First-principles data

DFT-r2SCAN predicts that orthorhombic LaMnZr₂N₄ (space group Cmcm) has a lanthanum 5d density of states at the Fermi energy per eV per lanthanum atom of 0.14, a lanthanum 4f density of states at the Fermi energy per eV per lanthanum atom of 0.095, a manganese 3d density of states at the Fermi energy per eV per manganese atom of 0.53, a zirconium 4d density of states at the Fermi energy per eV per zirconium atom of 0.44 and a nitrogen 2p density of states at the Fermi energy per eV per nitrogen atom of 0.069.
DFT-PBEsol predicts that orthorhombic CdMnSSe (space group Pmm2) (in the ferromagnetic phase) has an a of 4.141 Å, a lattice parameter b of 4.144 Å, a cell length c of 11.45 Å, a calculated density of 4.706 g cm⁻³ and an average distance from each atom to its closest neighbor of 2.492 Å.
DFT-r2SCAN gives cubic CoGa₄ (space group Im-3m) (remark: metallic, and in good metals electrons carry most of the heat) a Pugh's ductility index (B/G) of 1.84, a speed of longitudinal sound waves of 4.88 km/s, a shear-wave speed cs of 2.74 km/s, a vm of 3.05 km/s, a Debye temperature θD of 355 K and an amorphous limit of the lattice thermal conductivity of 0.88 W m⁻¹ K⁻¹.
DFT-HSE06 predicts that C15H10O3 (space group Cc) has a calculated smallest direct band-gap energy Eg,dir of 2.96 eV and a calculated Eg^SOC of 2.96 eV.
r2SCAN+rVV10 gives rhombohedral CaMo₆Te₈ (space group R-3) a main component Vzz of the EFG tensor at Ca of -2.57 ×10²¹ V/m², a (Vxx − Vyy)/Vzz at the Ca site of 0.00, a Ca quadrupolar coupling constant CQ (absolute value) of 2.53 MHz, a maximum calcium nuclear quadrupole resonance (NQR) frequency of 0.542 MHz, a main component Vzz of the EFG tensor at Mo of -3.41 ×10²¹ V/m² and a (Vxx − Vyy)/Vzz at the Mo site of 0.52.
DFT-r2SCAN predicts that tetragonal YSc₂In (space group P4/mmm) has an average partial charge on yttrium by Bader partitioning of 1.03 e, an average partial charge on scandium by Bader partitioning of 0.67 e and an average partial charge on indium by Bader partitioning of -2.36 e.
DFT-r2SCAN predicts that tetragonal Ti₂Ir₂CoCuAl₂ (space group P-4m2) (parallel spins) has an atomic volume of 13.7 Å³/atom.
DFT-HSE06 gives a statistically disordered mixed crystal of SrZr₀.₆₂₅Hf₀.₃₇₅O₃ (space group Pnma) a calculated Eg^SOC of 5.56 eV, a calculated smallest direct band-gap energy Eg,dir of 5.59 eV and a calculated Eg bowing factor of 0.23 eV.
DFT-r2SCAN predicts that orthorhombic La₃Au₂Zn₉ (space group Immm) has a bulk modulus of 79 GPa.
r2SCAN+U gives MnOsSb2O6 (space group P21/c) an absolute local spin moment on Mn including SOC of 4.22 μB, an absolute local spin moment on Os including SOC of 0.87 μB and a total spin moment (SOC included) of 3.08 μB per formula unit.
PET-OMat-S (machine-learned potential) gives NbAuLi (space group Cmme) (at 12 GPa) (remark: without LO-TO splitting) a highest Γ-point phonon frequency of 506 cm^-1.
DFT-r2SCAN gives tetragonal YInV₂O₈ (space group I-4m2) an ωLO,max of 967 cm^-1.